Computed values

compound	space group	theory	result
Zr3Sc3C2S4	R3m	r2SCAN	cell volume (hexagonal axes, 36 atoms) 583.9 Å³; volume per atom 16.22 Å³
ReNb6	R-3	r2SCAN	unit cell volume (hexagonal axes, Z = 3) 364.9 Å³
TaAlCa2O6	R-3	r²SCAN+D3(BJ)-ATM	conventional cell volume (hexagonal axes) 331.0 Å³; number of atoms in the cell 30
Sn2SiTe2SeS	Cm	HSE06	unit cell volume 501.2 Å³; number of formula units Z 2